BaInBi3 (Pmn21) by r2SCAN+rVV10 -> wavelength (dip in reflectance) 530 nm, reflectance (dip in reflectance) 49 %